compound & space group & theory & result \\
\hline
Ru2GeSb & Pmc21 & r²SCAN & conventional cell volume 132.8 Å³; number of formula units Z 2 \\
orthorhombic Eu$_{2}$LaRh & Cmcm & r²SCAN & conventional cell volume (16 atoms) 521.4 Å³ \\
monoclinic Ge$_{4}$NiPd$_{2}$Ru & Pm & PBEsol & conventional cell volume (Z = 1) 118.3 Å³ \\
tetragonal Br$_{4}$Cs$_{2}$Pd & P4/mmm & RPBE & conventional cell volume 350.9 Å³; number of atoms in the cell 7 \\
cubic CuMgNiTi & F$\bar{4}$3m & r²SCAN & conventional cell volume 221.5 Å³; number of formula units Z 4 \\
In$_2$GaAlP$_4$ & #6 & SCAN+rVV10 & conventional cell volume 181.5 Å³; number of formula units Z 1 \\
tetragonal CsN$_{4}$Na & I4$_{1}$/amd & r²SCAN & conventional cell volume 459.1 Å³; number of formula units Z 4 \\
tetragonal CdIn$_{2}$Sc & P4/mmm & MACE-MPA-0 (machine-learned potential) & conventional cell volume (Z = 1) 90.75 Å³ \\
orthorhombic C$_{3}$Ca$_{3}$Se & Cmmm & HSE06 & conventional cell volume (14 atoms) 295.0 Å³ \\
cubic Br$_{6}$K$_{2}$Sn & Fm$\bar{3}$m & PBE & conventional cell volume 1280 Å³; number of atoms in the cell 36; volume per atom 35.54 Å³ \\
trigonal Al$_{6}$AsP$_{2}$Sb$_{3}$ & P3m1 & SevenNet-l3i5 (machine-learned potential) & conventional cell volume (Z = 1) 308.2 Å³; volume per atom 25.68 Å³ \\
tetragonal CoNiSi$_{4}$ & P4/mmm & PBE & conventional cell volume (Z = 1) 77.98 Å³; volume per atom 13.00 Å³ \\
Ni3Cd3AlAs & Pmm2 & SevenNet-0 (machine-learned potential) & conventional cell volume (Z = 1) 127.9 Å³; volume per atom 15.99 Å³ \\
rhombohedral Cu$_{4}$O$_{4}$Ta & R$\bar{3}$m & r²SCAN & conventional cell volume (hexagonal axes) 307.0 Å³; number of formula units Z 3 \\
DyIrSi & Pnma & r²SCAN & conventional cell volume (12 atoms) 213.4 Å³ \\
AlO$_{3}$Y perovskite & - & rev-vdW-DF2 & conventional cell volume (Z = 4) 205.6 Å³ \\
monoclinic GaInK$_{2}$Sb$_{2}$ & Cm & LDA & conventional cell volume 383.0 Å³; number of formula units Z 2; volume per atom 31.92 Å³ \\
orthorhombic AlY$_{6}$Zn$_{5}$ & Cmmm & PBEsol & conventional cell volume 528.3 Å³; number of formula units Z 2 \\
Pd2NiAu & P4/mmm & MACE-MPA-0 (machine-learned potential) & conventional cell volume (4 atoms) 60.16 Å³ \\
Ti3VAl2N2 & P3m1 & PET-MAD-S 1.6 (machine-learned potential) & conventional cell volume (8 atoms) 101.7 Å³ \\
Y3AsSb2 & Fmmm & CHGNet 0.3.0 (machine-learned potential) & conventional cell volume 679.9 Å³; number of atoms in the cell 24; volume per atom 28.33 Å³ \\
hexagonal B$_{4}$NbTi & P6/mmm & r²SCAN & conventional cell volume 53.16 Å³; number of formula units Z 1 \\
orthorhombic GaN$_{3}$Sc$_{2}$ & Immm & PBE & conventional cell volume (12 atoms) 132.3 Å³ \\
trigonal MoSe$_{2}$Te$_{2}$W & P3m1 & r2SCAN+rVV10 & conventional cell volume 138.2 Å³; number of formula units Z 1; volume per atom 23.03 Å³ \\